Simulation summary

crystal & space group & theory & frequency of the strongest IR mode [1/cm] & integrated molar absorption coefficient of the strongest IR band [km/mol] & total infrared intensity [km/mol] & highest polar LO phonon frequency [1/cm] \\
\hline
MgZn$_2$MoN$_4$ & I-42m & r2SCAN & 694 & 3830 & 9183 & 826 \\
CsMoP$_2$O$_7$ & P2$_1$/c & r2SCAN+U and HSE06 & 1056 & 1647 & 8735 & 1265 \\
NaLi$_2$BP$_2$O$_8$ & P-1 & r2SCAN & 1029 & 1997 & 9420 & 1286 \\
BaFe$_2$O$_4$ & Cmc2$_1$ & r2SCAN+U and HSE06 & 609 & 1005 & 4490 & 800 \\
Ca$_4$PtO$_6$ & R-3c & r2SCAN & 406 & 1314 & 7079 & 647 \\
rhombohedral PrZnPO & - & r2SCAN & 341 & 969 & 3311 & 525 \\
KAgO & I4/mmm & r2SCAN & 502 & 468 & 667 & 547 \\
SrZnTi2O6 & C2/c & r2SCAN & 571 & 2562 & 10013 & 889 \\
RbCu$_2$I$_3$ & Cmcm & r2SCAN+rVV10 and r2SCAN & 143 & 49.4 & 217 & 182 \\
HfSnTe4 & Cmc21 & r2SCAN+rVV10 and r2SCAN & 155 & 147 & 628 & 207 \\
Al$_4$CON$_2$ & I-42m & r2SCAN & 647 & 3155 & 8404 & 945 \\
Co$_2$Mn$_3$O$_8$ & Pmn2$_1$ & r2SCAN+U and PBEsol+U & 460 & 1820 & 10927 & 721 \\
Ca$_5$Ga$_6$O$_{14}$ & Cmc2$_1$ & r2SCAN & 347 & 793 & 14309 & 801 \\
Bi$_2$MnSe$_4$ & C2/m & r2SCAN+rVV10 and HSE06 & 108 & 651 & 3016 & 228 \\
BaSrZn$_2$O$_2$Se$_2$ & P3m1 & r2SCAN & 535 & 972 & 3389 & 600 \\
Ba3ZrF10 & Cmcm & r2SCAN & 438 & 543 & 3778 & 548 \\